{"formula": "P21/c Co2Al9(101) on Pn-3m Cu2O(111)", "xc": "r2SCAN+rVV10", "shortest distance across [Å]": 1.78, "interface dipole [eV]": -0.471}
{"formula": "PrLuTeO6", "sg": "I4", "xc": "r2SCAN0", "remark": "4f levels left out", "theoretical least direct gap [eV]": 6.44}
{"formula": "RuB2(110) on top of Mg2NF(101)", "xc": "r2SCAN+rVV10 with HSE06 band edges", "remark": "this method failed a lab check: a barrier's change between two metals on one substrate", "electron barrier [eV]": 2.07, "hole barrier [eV]": 1.60}
{"formula": "Ag2P2O7", "sg": "C2/m", "case": "(11-1)-oriented surface, outermost layer O, subsurface O", "xc": "DFT-r2SCAN", "empty surface states below conduction bottom [eV]": 0.19, "tensile surface stress averaged over directions [N/m]": 1.9}
{"formula": "Y5CoRh4", "sg": "P4/mmm", "xc": "DFT-r2SCAN", "permittivity at 633 nm (ε1)": -3.9, "permittivity at 633 nm (ε2)": 11}
{"formula": "Au4Zn3", "sg": "I4/mmm", "xc": "DFT-r2SCAN", "mean Bader basin volume (Au) [Å³]": 19.6, "mean Bader basin volume (Zn) [Å³]": 11.8}
{"formula": "CuBSe2", "sg": "Pna21", "case": "N on Se's site, site 4a at 0.06 0.6 0.66", "xc": "r2SCAN with HSE06 band edges", "transition level above valence band (0/-1) [eV]": 0.07, "transition level below conduction band (0/-1) [eV]": 2.54}
{"formula": "PbN3Cl", "sg": "P21/m", "xc": "DFT-PBEsol", "remark": "doubtful", "hole mass (harmonic mean over directions) [m_e]": 0.794}
{"formula": "Li2Mo(PO4)2", "sg": "Cc", "xc": "r2SCAN+U shifted to the HSE06 gap", "theoretical onset above band gap [eV]": 0.07, "onset of direct absorption at 10 per μm [eV]": 3.77, "direct absorption at 589 nm [per μm]": 1.6, "efficiency of an ideal solar cell 0.5 μm thick by direct absorption [%]": 15.6}
{"formula": "RbTl2MnCl5", "sg": "I4/mcm", "xc": "r2SCAN+U+rVV10 shifted to the HSE06 gap", "onset of direct absorption at 1 per μm [eV]": 4.07, "theoretical onset above band gap [eV]": 0.05, "onset of direct absorption at 10 per μm [eV]": 4.84, "direct absorption at 589 nm [per μm]": 0.00, "efficiency of an ideal solar cell 0.5 μm thick by direct absorption [%]": 0.0}
{"formula": "BiFeIn2O6", "sg": "R3", "xc": "r2SCAN+U", "remark": "without LO-TO splitting", "highest zone-center phonon frequency [cm-1]": 597}
{"formula": "double perovskite Ba2CaTeO6", "experiment": "density 6.04 g/cm³ (perovskite-type, X-ray density)", "xc": "DFT-r2SCAN", "shear modulus [GPa]": 71.8, "Young's modulus [GPa]": 179, "Poisson ratio": 0.25, "density [g/cm³]": 6.01, "hydrostatic bulk modulus [GPa]": 118, "universal anisotropy index": 0.08}
{"formula": "Ti3CoC", "sg": "Cmcm", "xc": "DFT-r2SCAN", "mean Bader charge (Ti) [e]": 1.33, "mean Bader charge (Co) [e]": -1.91, "mean Bader charge (C) [e]": -2.08}
{"formula": "Cu4Al", "sg": "P21/m", "xc": "DFT-r2SCAN", "unscreened plasma energy of free electrons [eV]": 7.69, "least unscreened plasma energy over polarisations [eV]": 6.56, "lowest plasmon [eV]": 13.84, "plasmonic quality −ε1/ε2 at 633 nm": 2.6, "sunlight absorbed by an opaque piece [%]": 22, "daylight through a 10 nm film [%]": 43}
{"formula": "Mo2FePt", "sg": "P4/mmm", "xc": "r2SCAN with spin–orbit coupling", "magnetic anisotropy constant [MJ/m³]": -0.82, "magnetic anisotropy energy [meV per magnetic atom]": -0.29}
{"formula": "amorphous Hf51Al49 oxynitride with 34% N", "xc": "r2SCAN with HSE06's shift", "remark": "a learned potential made the glass", "theoretical Tauc gap [eV]": 3.781, "refractive index at 633 nm": 2.140}
{"formula": "TiCoGa2", "sg": "Cmcm", "xc": "DFT-r2SCAN", "quadrupole coupling size (Co) [MHz]": 22.4, "highest NQR line (Co) [MHz]": 4.72, "field gradient Vzz (Ga) [×10²¹ V/m²]": 5.25, "field gradient's asymmetry (Ga)": 0.23, "quadrupole coupling size (Ga) [MHz]": 21.7, "highest NQR line (Ga) [MHz]": 10.9}
{"formula": "Mg2Rh4GaSn", "sg": "P4/mmm", "xc": "DFT-r2SCAN", "colour CIELAB (L*)": 77, "colour CIELAB (a*)": -3, "colour CIELAB (b*)": 5, "colour CIELAB (C*)": 6}
{"formula": "MnB3", "sg": "C2/m", "case": "double counting: fixed, bands: pbesol, kelvin: 600", "xc": "PBEsol+DMFT at 600 K with a fixed double counting", "magnetic ions' share of the states at the poorer edge of the gap by DMFT, taken as 0 if there is no gap or a wide band sets it [%]": 0.00, "mean lasting moment of the Mn atoms by DMFT [μB]": 0.16}
{"formula": "hexagonal La2O3", "case": "N atom occupying an O lattice site", "xc": "DFT-HSE06", "remark": "shallow levels aren't counted", "lowest stable charge [e]": -1}
{"formula": "Tb2Co2I", "sg": "P63/mmc", "xc": "DFT-r2SCAN", "colour CIELAB (L*)": 72, "colour CIELAB (a*)": -2, "colour CIELAB (b*)": 2, "colour CIELAB (C*)": 3}
{"formula": "Na4Ga3Ge", "sg": "Pmm2", "xc": "vdW-DF2", "remark": "doubtful: it includes the strain energy of another functional's geometry", "formation energy [eV/atom]": -0.1}
{"formula": "Fe3GaAl2", "sg": "P4/mmm", "xc": "DFT-r2SCAN", "remark": "doubtful: it relaxed to a cell whose proportions differ from the given one's by over 8%", "elastic constant C44 [GPa]": 57.21, "largest spin moment on one atom [μB]": 2.264}
{"formula": "KNbS3", "sg": "R-3", "xc": "r2SCAN+D3(BJ)", "lowest optical phonon at the zone centre (negative if imaginary) [cm⁻¹]": 81.73, "mean electronic relative permittivity": 7.025, "long-wavelength refractive index (mean over directions)": 2.651}
{"formula": "Cs2Cd2F4BrCl", "sg": "I4mm", "xc": "SevenNet-0 (machine-learned potential)", "lowest optical phonon at the zone centre (negative if imaginary) [cm⁻¹]": 50.18}
{"formula": "AgAu2F12", "sg": "P-1", "xc": "r2SCAN+rVV10", "mean Bader basin volume (Ag) [Å³]": 14.5, "mean Bader basin volume (Au) [Å³]": 11.3, "mean Bader basin volume (F) [Å³]": 13.8}
{"formula": "Sr2Cu4Al5", "sg": "Fmmm", "xc": "DFT-r2SCAN", "states at the Fermi level [per eV per atom]": 0.35}
{"formula": "AgTaF6", "sg": "R-3m", "xc": "DFT-PBEsol", "remark": "without LO-TO splitting", "highest zone-center phonon frequency [cm-1]": 682}
{"formula": "GeOSe", "sg": "P21/c", "xc": "r2SCAN+rVV10", "vibrational free energy (50 K) [meV/atom]": 51, "vibrational free energy (100 K) [meV/atom]": 47, "vibrational free energy (200 K) [meV/atom]": 30, "vibrational free energy (298 K) [meV/atom]": 4, "vibrational free energy (600 K) [meV/atom]": -115, "vibrational free energy (1000 K) [meV/atom]": -329}
{"formula": "SeTe2", "sg": "P1", "case": "+0.5% isotropic strain within the (001) plane", "xc": "HSE06+D3", "lowest optical phonon at the zone centre (negative if imaginary) [cm⁻¹]": 42.83}
{"formula": "C6H13Cl3CoN2", "sg": "P21", "xc": "r2SCAN+rVV10", "energy above hull [meV/atom]": 145, "cohesive energy [eV/atom]": 4.13, "density [g/cm³]": 1.86}
{"formula": "WNb2S6", "sg": "P-6m2", "case": "pressurized to 0.5 GPa", "xc": "r2SCAN+D3(BJ)", "density of states within about 0.2 eV of the Fermi level [states/eV per atom]": 0.573}